First-principles data

Compound & Symmetry & Method & Result \\
\hline
tetragonal ZrTi5C6 & P4/mmm, tetragonal & PET-MAD-S 1.6 (machine-learned potential) & unit cell volume 129.3 Å³; number of atoms in the cell 12 \\
tetragonal Zn2SnGeN4 & I-4, tetragonal & LDA & volume of the unit cell 190.8 Å³; number of atoms in the cell 16 \\